DFT results

At the PBEsol+DMFT level, Hg2WMoN4 (P-6m2) shows an electronic heat capacity coefficient γ of 6.784 mJ/(mol K²). According to PBEsol+DMFT, PdAuAgSn2 (P3m1) has an electronic heat capacity coefficient γ of 3.475 mJ/(mol K²). At the PBEsol+DMFT level, Cr3N (P6322) (-4.5% biaxial strain in the (0001) plane, other dimensions held) shows an electronic heat capacity coefficient γ of 9.984 mJ/(mol K²). At the PBEsol+DMFT level, VCo4Ga3 (I4/mmm) shows an electronic heat capacity coefficient γ of 48.696 mJ/(mol K²).